First-principles data

A silicon dopant on an aluminum site in 3C-aluminium nitride was studied in r2SCAN with HSE06 band edges, where its transition level above valence band (+1/0) equals 4.47 eV and its transition level below conduction band (+1/0) equals 0.08 eV. As measured, AlN (P63mc) has a defect level below the conduction band of 62 meV (for Si, donor ionization energy, Si on cation site) and a defect level below the conduction band of 250 meV (for Si, donor ionization energy).
Hf6NbZn5 (Immm) was studied in r2SCAN, where its interband ε2 (0.5 eV) equals 57, its interband ε2 (0.75 eV) equals 27, its interband ε2 (1 eV) equals 24, its interband ε2 (1.25 eV) equals 27, its interband ε2 (1.5 eV) equals 29 and its interband ε2 (2 eV) equals 23.
Within r2SCAN with HSE06 band edges, a niobium dopant on a hafnium site in RbHfF$_{5}$ (Cmce, orthorhombic) is found to have a zero phonon line (hole capture at charge 0) of 5.26 eV, a relaxation energy (hole capture at charge 0) of 1.41 eV, a mean phonon energy (hole capture at charge 0) of 62 meV, a lower bound on the Huang Rhys factor (hole capture at charge 0) of 22.7, a classical barrier to nonradiative capture (hole capture at charge 0) of 2.63 eV and an emission peak if radiative (hole capture at charge 0) of 3.85 eV.
Within r2SCAN-L, dicobalt germanide (P-62m, hexagonal) is found to have a computed band gap of 0.00 eV. Measurements on Co2Ge (hexagonal, P63/mmc) find a band gap of 0 eV (metallic, no gap).
Within r2SCAN, Rb2Zn3S4 (Ibam) is found to have an electrons per atom (filled shells, Rb 4p) of 6.0, a band centre from the valence band top (filled shells, Rb 4p) of -10.41 eV, an electrons per atom (filled shells, Zn 3d) of 10, a band centre from the valence band top (filled shells, Zn 3d) of -5.85 eV, an electrons per atom (filled shells, S 3p) of 5.3 and a band centre from the valence band top (filled shells, S 3p) of -1.78 eV.
Within r2SCAN, Ba$_{5}$Y$_{2}$Al$_{2}$ZrO$_{13}$ (P6$_{3}$/mmc, hexagonal) is found to have a field gradient Vzz (Zr) of -3.42 ×10²¹ V/m², a field gradient's asymmetry (Zr) of 0.00, a quadrupole coupling size (Zr) of 14.6 MHz and a highest NQR line (Zr) of 4.37 MHz.
Within r2SCAN, Cu10Zn2Sb4S13 (I-42m) is found to have an energy above hull of 57 meV/atom, a cohesive energy of 3.47 eV/atom, a density of 4.97 g/cm³ and a formation energy with spin-orbit coupling of -0.350 eV/atom.
Sn$_{2}$Si (P-3, trigonal) was studied in r2SCAN, where its density equals 4.93 g/cm³, its energy above competing phases equals 60 meV/atom, its cohesive energy equals 3.67 eV/atom and its states at Fermi level equals 0.14 per eV per atom.